At the r²SCAN level, Pb2ZrTiO6 [Cm, no. 8] shows a strongest infrared line wavenumber of 210 cm⁻¹, an absolute infrared intensity of the most intense band of 2071 km/mol, a combined IR intensity of all vibrational modes of 14765 km/mol and a frequency of the highest polar LO mode of 722 cm⁻¹.

At the r2SCAN+rVV10 and r2SCAN level, C8H10K2N2Zn [C2/c, no. 15] shows a strongest infrared line wavenumber of 329 cm⁻¹, an absolute infrared intensity of the most intense band of 401 km/mol, a combined IR intensity of all vibrational modes of 4083 km/mol and a frequency of the highest polar LO mode of 3531 cm⁻¹.

At the r²SCAN level, Ag2CdSiSeS3 [Cm] shows a strongest infrared line wavenumber of 471 cm⁻¹, an absolute infrared intensity of the most intense band of 649 km/mol, a combined IR intensity of all vibrational modes of 2392 km/mol and a frequency of the highest polar LO mode of 525 cm⁻¹.

At the r2SCAN and HSE06 level, LiMnAs [P4/nmm, no. 129] shows a strongest infrared line wavenumber of 258 cm⁻¹, an absolute infrared intensity of the most intense band of 421 km/mol, a combined IR intensity of all vibrational modes of 817 km/mol and a frequency of the highest polar LO mode of 409 cm⁻¹.

According to r2SCAN and HSE06, CuZnP2O7 [C2, no. 5] has a strongest infrared line wavenumber of 1032 cm⁻¹, an absolute infrared intensity of the most intense band of 2190 km/mol, a combined IR intensity of all vibrational modes of 8857 km/mol and a frequency of the highest polar LO mode of 1236 cm⁻¹.

At the r2SCAN+rVV10 and HSE06 level, orthorhombic CuGeO3 shows a strongest infrared line wavenumber of 532 cm⁻¹, an absolute infrared intensity of the most intense band of 612 km/mol, a combined IR intensity of all vibrational modes of 2495 km/mol and a frequency of the highest polar LO mode of 858 cm⁻¹.

At the r²SCAN level, Ba2ScSbO6 [Fm-3m, no. 225] shows a strongest infrared line wavenumber of 274 cm⁻¹, an absolute infrared intensity of the most intense band of 5318 km/mol, a combined IR intensity of all vibrational modes of 9661 km/mol and a frequency of the highest polar LO mode of 704 cm⁻¹.

At the r²SCAN level, Na2Si2O5 [P21/c, no. 14] shows a strongest infrared line wavenumber of 965 cm⁻¹, an absolute infrared intensity of the most intense band of 1036 km/mol, a combined IR intensity of all vibrational modes of 4969 km/mol and a frequency of the highest polar LO mode of 1172 cm⁻¹.